With HSE06+D3(BJ), we obtain for V4Se7S (space group P3m1) (no spin) a density of states N(E) averaged over approximately E_F ± 0.4 eV of 0.493 states/eV per atom.
Calculations on a neutral vacancy on the O sublattice (v_O) (next to 1 Mo) in orthorhombic Sr4MoVO8 (space group No. 65) (simulation box of 28 atoms) with PBEsol yield a density of states N(E) averaged over approximately E_F ± 0.4 eV of 0.388 states/eV per atom, an electron spin polarization in an energy window around E_F of 13.48 %, a total magnetization of the cell of 1.63 μ_B and a maximum site-projected spin moment of 0.690 μ_B.
Calculations on monoclinic V4Se3S5 (space group No. 8) with LDA yield a density of states N(E) averaged over approximately E_F ± 0.4 eV of 0.605 states/eV per atom and a maximum site-projected spin moment of 0.000 μ_B.
Calculations on a substitutional Ag impurity at the Cu site (AgCu) (site 2 of 3) in tetragonal TiCu3Zn4 (space group No. 123) (substituted fraction x = 1/12) with PBEsol yield a density of states N(E) averaged over approximately E_F ± 0.4 eV of 0.493 states/eV per atom.
Calculations on cubic P (space group No. 205) (pressure: 3 GPa) with rev-vdW-DF2 (remark: doubtful) yield a density of states N(E) averaged over approximately E_F ± 0.4 eV of 0.382 states/eV per atom.
With HSE06, we obtain for Cu substituting for Zn in BaZnSn2 (space group C2/c) (1 in 8) a density of states N(E) averaged over approximately E_F ± 0.4 eV of 0.248 states/eV per atom.
With PBEsol, we obtain for orthorhombic Ta11Cr (space group No. 65) ((100) plane strained biaxially by +1.6%) a density of states N(E) averaged over approximately E_F ± 0.4 eV of 1.257 states/eV per atom, a strain energy of 7.479 meV per atom and a half-trace of the in-plane stress tensor (compression negative) of 4.149 GPa.
With HISS, we obtain for triclinic Y3Rh4In7 (space group No. 2) a density of states N(E) averaged over approximately E_F ± 0.4 eV of 0.413 states/eV per atom.
Calculations on cubic HfPdNiAl (space group No. 216) with r2SCAN+rVV10 yield a density of states N(E) averaged over approximately E_F ± 0.4 eV of 0.581 states/eV per atom.
Calculations on a substitutional In impurity at the vanadium site (In_V) in trigonal V2PdAuS4 (space group No. 164) (substituted fraction x = 1/8) with PBEsol yield a density of states N(E) averaged over approximately E_F ± 0.4 eV of 0.425 states/eV per atom, an electron spin polarization in an energy window around E_F of -0.65 %, a total magnetization of the cell of 2.452 μ_B and a maximum site-projected spin moment of 0.616 μ_B.
Calculations on a substitutional Pb impurity at the Al site (PbAl) in tetragonal CoAl2 (space group No. 123) (substituted fraction x = 1/16) with BEEF-vdW yield a density of states N(E) averaged over approximately E_F ± 0.4 eV of 0.491 states/eV per atom.
With HISS, we obtain for rhombohedral Ta8Cr15Mo (space group No. 166) a density of states N(E) averaged over approximately E_F ± 0.4 eV of 0.522 states/eV per atom.
Calculations on Cd substituting for Ag (site 2 of 2) in Ag2La4HgSn (space group Pmmm) (25% Cd) with HISS yield a density of states N(E) averaged over approximately E_F ± 0.4 eV of 0.752 states/eV per atom.
With r2SCAN, we obtain for a neutral vacancy on the Hf sublattice (VHf) in tetragonal Mg3HfPd4 (space group No. 139) (simulation box of 32 atoms) a density of states N(E) averaged over approximately E_F ± 0.4 eV of 0.462 states/eV per atom.
With r2SCAN, we obtain for monoclinic Hf2Ta3Si4 (space group No. 14) a density of states N(E) averaged over approximately E_F ± 0.4 eV of 0.319 states/eV per atom.
With PBEsol, we obtain for ZrTa2Fe3 (space group P4/mmm) (spins ferromagnetic) a density of states N(E) averaged over approximately E_F ± 0.4 eV of 0.812 states/eV per atom, an electron spin polarization in an energy window around E_F of 45.19 % and a maximum site-projected spin moment of 0.888 μ_B.